First-principles data

Zr4GaS8 in R-3m was studied in r2SCAN+rVV10, where its N(E_F) equals 0.30 per eV per atom.